Simulation summary

anatase-type ZrO₂ (space group I4₁/amd); HSE06 hybrid DFT; cell volume 170.8 Å³; number of formula units Z 4; volume per atom 14.23 Å³
Zr₆CuAu₂ (space group Fmmm); r2SCAN meta-GGA; cell volume 742.3 Å³; number of atoms in the cell 36
C₃₈H₅₂N₂S₂ (space group P1̄); r2SCAN+D3(BJ) (remark: doubtful: the cell isn't fully relaxed); cell volume 799.7 Å³; number of atoms in the cell 94
CaNi₂Ge₂ (space group I4/mmm); PET-OMat-S (machine-learned potential); cell volume 167.6 Å³; number of atoms in the cell 10